Simulation summary

formula	space group	method	bulk modulus [GPa]
Cu5Pd	C2/m, no. 12	DFT-r2SCAN	167
Ba3IrO9Ru2	R-3m, no. 166	DFT-r2SCAN	114